| Formula | Space group | Theory | Result |
|---|---|---|---|
| BeSiP2 | I-42d | DFT-r2SCAN | electron density-of-states effective mass 1.11 m_e; effective electron mass m_n* in the direction of lowest mass 0.32 m_e; m*_e along the heaviest axis 0.39 m_e; energy separation to the next conduction band at the CBM 0.76 eV; hole density-of-states effective mass 1.44 m_e; smallest principal effective mass of holes 0.43 m_e |
| ZnSiSbAs | Cc | r2SCAN+rVV10 | electron density-of-states effective mass 1.27 m_e; effective electron mass m_n* in the direction of lowest mass 0.28 m_e; m*_e along the heaviest axis 0.31 m_e; energy separation to the next conduction band at the CBM 0.47 eV; hole density-of-states effective mass 0.30 m_e; smallest principal effective mass of holes 0.15 m_e |
| Li2PbGeS4 | I-42m | DFT-r2SCAN | electron density-of-states effective mass 3.04 m_e; effective electron mass m_n* in the direction of lowest mass 0.44 m_e; m*_e along the heaviest axis 0.54 m_e; energy separation to the next conduction band at the CBM 1.28 eV; hole density-of-states effective mass 2.86 m_e; smallest principal effective mass of holes 0.55 m_e |
| Ge2Te3I4 | R-3m | r2SCAN+D4 | electron density-of-states effective mass 0.43 m_e; minimum energy separation to the next conduction band for states near the CBM 0.30 eV; effective electron mass m_n* in the direction of lowest mass 0.16 m_e; energy separation to the next conduction band at the CBM 0.43 eV; hole density-of-states effective mass 4.39 m_e; minimum splitting between the top two valence bands near the VBM 0.39 eV |
| ilmenite-type SnTiO3 | - | r2SCAN+rVV10 | electron density-of-states effective mass 8.99 m_e; effective electron mass m_n* in the direction of lowest mass 1.72 m_e; m*_e along the heaviest axis 1.95 m_e; energy separation to the next conduction band at the CBM 0.37 eV; hole density-of-states effective mass 0.46 m_e; smallest principal effective mass of holes 0.39 m_e |
| thallium arsenic selenide (Tl3AsSe3) | R3m | r2SCAN+rVV10 | electron density-of-states effective mass 0.31 m_e; effective electron mass m_n* in the direction of lowest mass 0.31 m_e; m*_e along the heaviest axis 0.34 m_e; energy separation to the next conduction band at the CBM 1.20 eV; hole density-of-states effective mass 1.18 m_e; smallest principal effective mass of holes 0.32 m_e |
| Zn5Te4I2 | P-4m2 | DFT-r2SCAN | electron density-of-states effective mass 0.16 m_e; effective electron mass m_n* in the direction of lowest mass 0.16 m_e; m*_e along the heaviest axis 0.18 m_e; energy separation to the next conduction band at the CBM 0.87 eV; hole density-of-states effective mass 1.75 m_e; smallest principal effective mass of holes 0.58 m_e |
| HgCsCl3 | I4/mcm | r2SCAN+rVV10 | electron density-of-states effective mass 0.73 m_e; effective electron mass m_n* in the direction of lowest mass 0.53 m_e; m*_e along the heaviest axis 0.70 m_e; energy separation to the next conduction band at the CBM 4.67 eV; hole density-of-states effective mass 0.86 m_e; smallest principal effective mass of holes 0.55 m_e |
| InTlBr2 | Pmma | DFT-r2SCAN | electron density-of-states effective mass 0.44 m_e; effective electron mass m_n* in the direction of lowest mass 0.20 m_e; m*_e along the heaviest axis 0.36 m_e; energy separation to the next conduction band at the CBM 0.98 eV; hole density-of-states effective mass 0.52 m_e; smallest principal effective mass of holes 0.19 m_e |